Computed values

Q: What does r²SCAN give for Ba$_{2}$Br$_{6}$KNa in R3 (remark: without LO-TO splitting)?
A: The maximum zone-center phonon frequency (no LO-TO splitting) is 135 1/cm.

Q: What does r²SCAN give for F$_{6}$KLiRh in P312?
A: The total magnetic moment per atom is 0.11 μB per atom.

Q: What does HSE give for Ce$_{2}$HfN$_{6}$Sr$_{3}$ in C2/m?
A: The calculated E$_{gap}$ is 1.88 eV.

Task: estimate the r2SCAN+U result for SrCr(PO4)2 in P-1.
Answer: cell volume per atom 12.6 Å^3/atom

Q: What does r²SCAN give for neutral antisite P on the Cu sublattice in Cu$_{3}$FrNa$_{2}$P$_{2}$ in R$\bar{3}$m (calculated in a cell of 32 atoms)?
A: The maximum host-atom displacement is 0.363 Å.

Task: estimate the r²SCAN result for Ga$_{2}$Y$_{3}$Zn$_{4}$ in C2/m.
Answer: modulus of rigidity 54.7 GPa, Young modulus 133 GPa, Poisson coefficient 0.22, density 6.14 g cm⁻³, B 75.3 GPa and universal anisotropy index (5G_V/G$_{R}$ + K$_{V}$/K$_{R}$ − 6) 0.63

Q: What does r2SCAN+U+rVV10 give for MnInCl6 in C2?
A: The calculated direct gap E$_{g}$^dir is 0.55 eV.

Q: What does r2SCAN+rVV10 give for BiPbTe$_{3}$ in R$\bar{3}$?
A: The total magnetic moment per atom is 0.00 μB per atom.

Q: What does r²SCAN give for IrO$_{8}$Ru$_{3}$ in Immm?
A: The Ir local moment is -0.18 μ_B.

Q: What does r²SCAN give for Be$_{4}$Si$_{2}$Zr$_{3}$ in P$\bar{6}$2m?
A: The density is 4.74 g cm⁻³, the energy relative to the most stable decomposition products is 16 meV atom⁻¹, the atomization energy per atom is 5.23 eV per atom and the density of states at the Fermi level is 0.33 per eV per atom.

Task: estimate the r2SCAN+rVV10 result for GeNaSe$_{3}$V in P2$_{1}$/m.
Answer: Se 4p-band center vs. VBM (occupied states) -3.20 eV

Q: What does r2SCAN+rVV10 give for C$_{3}$H$_{7}$FeN$_{2}$O$_{2}$S in P$\bar{1}$?
A: The EFG V$_{zz}$ (Fe) is -4.94 ×10²¹ V/m², the η of the EFG at Fe is 0.83, the EFG V$_{zz}$ (S) is -11.2 ×10²¹ V/m², the η of the EFG at S is 0.95, the S NQCC (absolute value) is 18.8 MHz and the highest nuclear quadrupole resonance frequency of sulfur is 10.7 MHz.